Computed values

At the r2SCAN level, monoclinic Pb3Se2Te (C2/c) shows a unit-cell volume (Z = 4) of 750.5 Å³.
According to PBE, rock-salt TiC (Fm-3m) has a unit cell volume (Z = 4) of 81.69 Å³.